crystal  space group  method  result
Y3RuPt2In2Sn  Amm2  DFT-r2SCAN  Fermi-level DOS projected onto Sn 5p orbitals (per eV per Sn atom) 0.40
PaNiBN  P4/nmm  DFT-r2SCAN  Fermi-level DOS projected onto Pa 6d orbitals (per eV per Pa atom) 0.19; Fermi-level DOS projected onto Pa 5f orbitals (per eV per Pa atom) 0.66; Fermi-level DOS projected onto Ni 3d orbitals (per eV per Ni atom) 0.24; Fermi-level DOS projected onto B 2p orbitals (per eV per B atom) 0.12; Fermi-level DOS projected onto N 2p orbitals (per eV per N atom) 0.024
Sc8RuAg2  C2/m  DFT-r2SCAN  Fermi-level DOS projected onto Sc 3d orbitals (per eV per Sc atom) 0.37; Fermi-level DOS projected onto Ru 4d orbitals (per eV per Ru atom) 0.081; Fermi-level DOS projected onto Ag 4d orbitals (per eV per Ag atom) 0.027
VFeZn  P3m1  DFT-r2SCAN  Fermi-level DOS projected onto V 3d orbitals (per eV per V atom) 0.96; Fermi-level DOS projected onto Fe 3d orbitals (per eV per Fe atom) 0.34; Fermi-level DOS projected onto Zn 3d orbitals (per eV per Zn atom) 0.015
Ba4CeIr3O12  C2/m  DFT-r2SCAN  Fermi-level DOS projected onto Ba 5d orbitals (per eV per Ba atom) 0.038; Fermi-level DOS projected onto Ce 5d orbitals (per eV per Ce atom) 0.015; Fermi-level DOS projected onto Ce 4f orbitals (per eV per Ce atom) 0.16; Fermi-level DOS projected onto Ir 5d orbitals (per eV per Ir atom) 1.08; Fermi-level DOS projected onto O 2p orbitals (per eV per O atom) 0.24
PdPt5P  P4/mmm  DFT-r2SCAN  Fermi-level DOS projected onto Pd 4d orbitals (per eV per Pd atom) 0.60; Fermi-level DOS projected onto Pt 5d orbitals (per eV per Pt atom) 0.74; Fermi-level DOS projected onto P 3p orbitals (per eV per P atom) 0.22
titanium diarsenide  C2/m  DFT-r2SCAN  Fermi-level DOS projected onto Ti 3d orbitals (per eV per Ti atom) 0.60; Fermi-level DOS projected onto As 4s orbitals (per eV per As atom) 0.011; Fermi-level DOS projected onto As 4p orbitals (per eV per As atom) 0.18
HfZrTiNi2Pd2As4  Pm  DFT-r2SCAN  Fermi-level DOS projected onto As 4p orbitals (per eV per As atom) 0.075
Hf2Zr2Pd  C2/m  DFT-r2SCAN  Fermi-level DOS projected onto Hf 5d orbitals (per eV per Hf atom) 0.85; Fermi-level DOS projected onto Zr 4d orbitals (per eV per Zr atom) 0.96; Fermi-level DOS projected onto Pd 4d orbitals (per eV per Pd atom) 0.22
Sr2RuRhSi2  P-4m2  DFT-r2SCAN  Fermi-level DOS projected onto Sr 4d orbitals (per eV per Sr atom) 0.50; Fermi-level DOS projected onto Ru 4d orbitals (per eV per Ru atom) 0.39; Fermi-level DOS projected onto Rh 4d orbitals (per eV per Rh atom) 0.19; Fermi-level DOS projected onto Si 3p orbitals (per eV per Si atom) 0.24
Sc6O2N  R-3  DFT-r2SCAN  Fermi-level DOS projected onto Sc 3d orbitals (per eV per Sc atom) 0.58; Fermi-level DOS projected onto O 2p orbitals (per eV per O atom) 0.033; Fermi-level DOS projected onto N 2p orbitals (per eV per N atom) 0.028
EuIn4  C2/m  DFT-r2SCAN  Fermi-level DOS projected onto Eu 5d orbitals (per eV per Eu atom) 0.35; Fermi-level DOS projected onto Eu 4f orbitals (per eV per Eu atom) 0.20; Fermi-level DOS projected onto In 5s orbitals (per eV per In atom) 0.072; Fermi-level DOS projected onto In 5p orbitals (per eV per In atom) 0.24
Y3Mg2Ni2  Cmmm  DFT-r2SCAN  Fermi-level DOS projected onto Y 4d orbitals (per eV per Y atom) 0.79; Fermi-level DOS projected onto Ni 3d orbitals (per eV per Ni atom) 0.34
Mg4Pt2AlSi  P-6m2  DFT-r2SCAN  Fermi-level DOS projected onto Pt 5d orbitals (per eV per Pt atom) 0.10; Fermi-level DOS projected onto Al 3p orbitals (per eV per Al atom) 0.33; Fermi-level DOS projected onto Si 3p orbitals (per eV per Si atom) 0.27
Cu5Te2S2  C2/m  DFT-r2SCAN  Fermi-level DOS projected onto Cu 3d orbitals (per eV per Cu atom) 0.29; Fermi-level DOS projected onto Te 5s orbitals (per eV per Te atom) 0.006; Fermi-level DOS projected onto Te 5p orbitals (per eV per Te atom) 0.46; Fermi-level DOS projected onto S 3p orbitals (per eV per S atom) 0.54
Sc2AlSi2  C2/m  DFT-r2SCAN  Fermi-level DOS projected onto Sc 3d orbitals (per eV per Sc atom) 0.55; Fermi-level DOS projected onto Al 3p orbitals (per eV per Al atom) 0.15; Fermi-level DOS projected onto Si 3p orbitals (per eV per Si atom) 0.12
Fe3SnV2(PO4)6  P1  r²SCAN+U  Fermi-level DOS projected onto Fe 3d orbitals (per eV per Fe atom) 0.060; Fermi-level DOS projected onto Sn 5s orbitals (per eV per Sn atom) 0.00; Fermi-level DOS projected onto Sn 5p orbitals (per eV per Sn atom) 0.005; Fermi-level DOS projected onto V 3d orbitals (per eV per V atom) 3.81; Fermi-level DOS projected onto P 3p orbitals (per eV per P atom) 0.007; Fermi-level DOS projected onto O 2p orbitals (per eV per O atom) 0.037
Ag2In3Sn4  C2/m  DFT-r2SCAN  Fermi-level DOS projected onto Ag 4d orbitals (per eV per Ag atom) 0.059; Fermi-level DOS projected onto In 5s orbitals (per eV per In atom) 0.14; Fermi-level DOS projected onto In 5p orbitals (per eV per In atom) 0.29; Fermi-level DOS projected onto Sn 5s orbitals (per eV per Sn atom) 0.074; Fermi-level DOS projected onto Sn 5p orbitals (per eV per Sn atom) 0.50
TiVSb  Pmmn  DFT-r2SCAN  Fermi-level DOS projected onto Ti 3d orbitals (per eV per Ti atom) 0.78; Fermi-level DOS projected onto V 3d orbitals (per eV per V atom) 0.30; Fermi-level DOS projected onto Sb 5s orbitals (per eV per Sb atom) 0.007; Fermi-level DOS projected onto Sb 5p orbitals (per eV per Sb atom) 0.080
Zr2VAu  P4/mmm  DFT-r2SCAN  Fermi-level DOS projected onto Zr 4d orbitals (per eV per Zr atom) 0.82; Fermi-level DOS projected onto V 3d orbitals (per eV per V atom) 0.58; Fermi-level DOS projected onto Au 5d orbitals (per eV per Au atom) 0.12
Y3Au2Ga9  Immm  DFT-r2SCAN  Fermi-level DOS projected onto Y 4d orbitals (per eV per Y atom) 0.54; Fermi-level DOS projected onto Au 5d orbitals (per eV per Au atom) 0.080; Fermi-level DOS projected onto Ga 4s orbitals (per eV per Ga atom) 0.053; Fermi-level DOS projected onto Ga 4p orbitals (per eV per Ga atom) 0.16
Ba3Sn2Sb4  C2/m  r²SCAN+rVV10  Fermi-level DOS projected onto Ba 5d orbitals (per eV per Ba atom) 0.13; Fermi-level DOS projected onto Sn 5s orbitals (per eV per Sn atom) 0.096; Fermi-level DOS projected onto Sn 5p orbitals (per eV per Sn atom) 0.13; Fermi-level DOS projected onto Sb 5s orbitals (per eV per Sb atom) 0.011; Fermi-level DOS projected onto Sb 5p orbitals (per eV per Sb atom) 0.23
Mg2PtCu  Pmmm  DFT-r2SCAN  Fermi-level DOS projected onto Pt 5d orbitals (per eV per Pt atom) 0.18; Fermi-level DOS projected onto Cu 3d orbitals (per eV per Cu atom) 0.066
BaMgInGe2  I-4m2  DFT-r2SCAN  Fermi-level DOS projected onto Ba 5d orbitals (per eV per Ba atom) 0.34; Fermi-level DOS projected onto In 5s orbitals (per eV per In atom) 0.071; Fermi-level DOS projected onto In 5p orbitals (per eV per In atom) 0.22; Fermi-level DOS projected onto Ge 4s orbitals (per eV per Ge atom) 0.071; Fermi-level DOS projected onto Ge 4p orbitals (per eV per Ge atom) 0.41
La5BiTe4  I4/mmm  r²SCAN+rVV10  Fermi-level DOS projected onto La 5d orbitals (per eV per La atom) 0.87; Fermi-level DOS projected onto La 4f orbitals (per eV per La atom) 0.21; Fermi-level DOS projected onto Bi 6s orbitals (per eV per Bi atom) 0.003; Fermi-level DOS projected onto Bi 6p orbitals (per eV per Bi atom) 0.094; Fermi-level DOS projected onto Te 5s orbitals (per eV per Te atom) 0.004; Fermi-level DOS projected onto Te 5p orbitals (per eV per Te atom) 0.071
Sc6As3P2Te  C2/m  DFT-r2SCAN  Fermi-level DOS projected onto Sc 3d orbitals (per eV per Sc atom) 0.31; Fermi-level DOS projected onto As 4s orbitals (per eV per As atom) 0.001; Fermi-level DOS projected onto As 4p orbitals (per eV per As atom) 0.049; Fermi-level DOS projected onto P 3p orbitals (per eV per P atom) 0.041; Fermi-level DOS projected onto Te 5s orbitals (per eV per Te atom) 0.001; Fermi-level DOS projected onto Te 5p orbitals (per eV per Te atom) 0.053
BaVN3  Cmcm  DFT-r2SCAN  Fermi-level DOS projected onto Ba 5d orbitals (per eV per Ba atom) 0.023; Fermi-level DOS projected onto V 3d orbitals (per eV per V atom) 0.42; Fermi-level DOS projected onto N 2p orbitals (per eV per N atom) 0.051
Zr2SiSb3  P-4m2  DFT-r2SCAN  Fermi-level DOS projected onto Zr 4d orbitals (per eV per Zr atom) 0.40; Fermi-level DOS projected onto Si 3p orbitals (per eV per Si atom) 0.11; Fermi-level DOS projected onto Sb 5s orbitals (per eV per Sb atom) 0.017; Fermi-level DOS projected onto Sb 5p orbitals (per eV per Sb atom) 0.17
SrCa3Ni  P-1  r²SCAN+rVV10  Fermi-level DOS projected onto Sr 4d orbitals (per eV per Sr atom) 0.73; Fermi-level DOS projected onto Ca 3d orbitals (per eV per Ca atom) 0.52; Fermi-level DOS projected onto Ni 3d orbitals (per eV per Ni atom) 0.37
Sc6IrP2  P-62m  DFT-r2SCAN  Fermi-level DOS projected onto Sc 3d orbitals (per eV per Sc atom) 0.62; Fermi-level DOS projected onto Ir 5d orbitals (per eV per Ir atom) 0.20; Fermi-level DOS projected onto P 3p orbitals (per eV per P atom) 0.051
Sc2CoGe2  C2/m  DFT-r2SCAN  Fermi-level DOS projected onto Sc 3d orbitals (per eV per Sc atom) 0.83; Fermi-level DOS projected onto Co 3d orbitals (per eV per Co atom) 0.65; Fermi-level DOS projected onto Ge 4s orbitals (per eV per Ge atom) 0.013; Fermi-level DOS projected onto Ge 4p orbitals (per eV per Ge atom) 0.16
CaMgZn17  R3m  DFT-r2SCAN  Fermi-level DOS projected onto Ca 3d orbitals (per eV per Ca atom) 0.63; Fermi-level DOS projected onto Zn 3d orbitals (per eV per Zn atom) 0.007